Calculated properties

Formula; Space group; Theory; Remark; Energy given off on taking up O2 [eV per molecule]
Li2MgAs2; No. 166; r2SCAN+rVV10; the crystal is unstable; 10.09